| Crystal | Space group | Method | Result |
|---|---|---|---|
| Sc6Ir5Zn | No. 71 | r2SCAN | magnetic moment 0.00 μB per formula unit |
| MgZr3Co8 | No. 160 | r2SCAN | net magnetic moment per f.u. 8.88 μ_B |
| MnPd2Zn | No. 123 | r2SCAN | total spin moment per formula unit 4.75 μB |
| kuznetsovite (Hg3(AsO4)Cl) | - | r2SCAN | magnetic moment 0.00 μB/formula unit |